DFT results

Calculations on PtNi₃Mo in #2 with r²SCAN yield a theoretical band gap of 0.00 eV.